Calculated properties

r²SCAN+SOC gives Cs<sub>2</sub>TlPb<sub>2</sub>F<sub>7</sub> in C2/m a spin-orbit-induced spin splitting in the valence band of 0.00 meV, a coefficient α of the SOC-induced valence-band spin splitting of 0.00 eV Å, a conduction-electron spin splitting of 0.00 meV and a linear spin-splitting coefficient of the conduction band of 0.00 eV Å.

r²SCAN+SOC gives Rb2LaBiSe4 in P2/m a spin-orbit-induced spin splitting in the valence band of 0.00 meV, a coefficient α of the SOC-induced valence-band spin splitting of 0.00 eV Å, a conduction-electron spin splitting of 0.00 meV and a linear spin-splitting coefficient of the conduction band of 0.00 eV Å.

r²SCAN+SOC predicts that Na2InSbSe4 in P2/m has a spin-orbit-induced spin splitting in the valence band of 0.00 meV, a coefficient α of the SOC-induced valence-band spin splitting of 0.00 eV Å, a conduction-electron spin splitting of 0.00 meV and a linear spin-splitting coefficient of the conduction band of 0.00 eV Å.

r²SCAN+SOC predicts that Rb<sub>2</sub>Pt(IO<sub>3</sub>)<sub>6</sub> in R-3 has a spin-orbit-induced spin splitting in the valence band of 0.00 meV, a coefficient α of the SOC-induced valence-band spin splitting of 0.00 eV Å, a conduction-electron spin splitting of 0.00 meV and a linear spin-splitting coefficient of the conduction band of 0.00 eV Å.

r²SCAN+SOC gives K2NaSb in P63/mmc a spin-orbit-induced spin splitting in the valence band of 0.00 meV, a coefficient α of the SOC-induced valence-band spin splitting of 0.00 eV Å, a conduction-electron spin splitting of 0.00 meV and a linear spin-splitting coefficient of the conduction band of 0.00 eV Å.

r²SCAN+SOC predicts that BaGa4Se7 in Pc has a spin-orbit-induced spin splitting in the valence band of 6 meV, a coefficient α of the SOC-induced valence-band spin splitting of 0.16 eV Å, a conduction-electron spin splitting of 0.00 meV and a linear spin-splitting coefficient of the conduction band of 0.10 eV Å.

r²SCAN+SOC predicts that KSnH3 in P21/m has a spin-orbit-induced spin splitting in the valence band of 0.00 meV, a coefficient α of the SOC-induced valence-band spin splitting of 0.00 eV Å, a conduction-electron spin splitting of 0.00 meV and a linear spin-splitting coefficient of the conduction band of 0.00 eV Å.

r²SCAN+SOC predicts that La<sub>2</sub>H<sub>4</sub>S in R-3m has a spin-orbit-induced spin splitting in the valence band of 0.00 meV, a coefficient α of the SOC-induced valence-band spin splitting of 0.00 eV Å, a conduction-electron spin splitting of 0.00 meV and a linear spin-splitting coefficient of the conduction band of 0.00 eV Å.

r²SCAN+SOC gives C14H9ClN2 in P21 a spin-orbit-induced spin splitting in the valence band of 0.00 meV and a conduction-electron spin splitting of 0.00 meV.

r²SCAN+SOC gives anhydrous calcium sulfate (CaSO<sub>4</sub>) in I4<sub>1</sub>/a a spin-orbit-induced spin splitting in the valence band of 0.00 meV, a coefficient α of the SOC-induced valence-band spin splitting of 0.00 eV Å, a conduction-electron spin splitting of 0.00 meV and a linear spin-splitting coefficient of the conduction band of 0.00 eV Å.

r²SCAN+SOC predicts that SrSnS<sub>3</sub> in R-3 has a spin-orbit-induced spin splitting in the valence band of 0.00 meV, a coefficient α of the SOC-induced valence-band spin splitting of 0.00 eV Å, a conduction-electron spin splitting of 0.00 meV and a linear spin-splitting coefficient of the conduction band of 0.00 eV Å.

r²SCAN+SOC gives Ac<sub>2</sub>PtO<sub>4</sub> in Cmce a spin-orbit-induced spin splitting in the valence band of 0.00 meV, a coefficient α of the SOC-induced valence-band spin splitting of 0.00 eV Å, a conduction-electron spin splitting of 0.00 meV and a linear spin-splitting coefficient of the conduction band of 0.00 eV Å.